Calculated properties

r2SCAN+rVV10 run on KTl2CuCl5 (Ibam, No. 72) finished: effective mass of electrons along the crystallographic c axis = 4.4 m_0, me*[010] = 6.5 m_0, a-axis electron effective mass = 7.5 m_0